Compound & Space group & Case & Theory & Remark & Result & lab value \\
\hline
cubic Li$_6$PO$_5$F & No. 216 & - & HSE06+BSE & - & binding energy of the lowest direct exciton 1.647 eV; energy of the lowest bright exciton 5.540 eV; refractive index at 589 nm with excitons 1.623 & - \\
orthorhombic TlAlO$_2$ & No. 46 & lattice fixed to that of TlGaO$_2$ & HSE06+BSE & - & binding energy of the lowest direct exciton 0.451 eV; refractive index at 589 nm with excitons 2.454 & - \\
rhombohedral MgHgO$_2$ & No. 166 & at 4 gigapascals & G0W0+BSE & doubtful: the reference from which the result counts may be unsound & binding energy of the lowest direct exciton 0.537 eV & - \\
orthorhombic SiO$_2$ (silica) & No. 72 & - & HSE06+BSE & - & binding energy of the lowest direct exciton 1.156 eV; refractive index at 589 nm with excitons 1.593 & SiO2 (amorphous, fused quartz): refractive index = 1.46 (visible); SiO2 (α-quartz, P3121): exciton binding energy = 0.6 eV (single crystal, approximate, absorption edge minus first exciton peak) \\
trigonal Na$_2$TiF$_6$ (sodium hexafluorotitanate) & No. 162 & lattice fixed to that of Na$_2$ZrF$_6$ & HSE06+BSE & - & binding energy of the lowest direct exciton 4.004 eV; energy of the lowest bright exciton 4.167 eV; refractive index at 589 nm with excitons 1.578 & unstrained Na2TiF6 (P321): refractive index = 1.419 (at 589 nm, middle principal value) \\
trigonal ScTlSnBr$_6$ & No. 149 & uniaxial [1$\bar{1}$00] strain of +1.5% & HSE06+BSE & - & binding energy of the lowest direct exciton 0.898 eV; energy of the lowest bright exciton 2.717 eV; refractive index at 589 nm with excitons 2.456 & - \\
orthorhombic InAlO$_3$ & No. 31 & - & HSE06+BSE & - & binding energy of the lowest direct exciton 0.870 eV; energy of the lowest bright exciton 2.361 eV & - \\
fluorite calcium fluoride & - & uniaxial [111] strain of -1% & HSE06+BSE & - & binding energy of the lowest direct exciton 1.322 eV; energy of the lowest bright exciton 8.290 eV; refractive index at 589 nm with excitons 1.571 & unstrained CaF2 (Fm-3m): exciton binding energy = 1 eV (single crystal, from exciton peak to conduction band bottom, spectra accuracy about 0.6 eV, X-ray emission/quantum yield spectra), refractive index = 1.4 (average value) \\
rhombohedral C$_3$H$_{12}$GaN & No. 160 & at 8 gigapascals & HSE06+BSE & - & binding energy of the lowest direct exciton 1.263 eV; energy of the lowest bright exciton 5.632 eV; refractive index at 589 nm with excitons 1.914 & - \\
tetragonal Cs$_2$H$_2$S & No. 139 & - & HSE06+BSE & - & binding energy of the lowest direct exciton 0.720 eV; energy of the lowest bright exciton 2.996 eV; refractive index at 589 nm with excitons 2.166 & - \\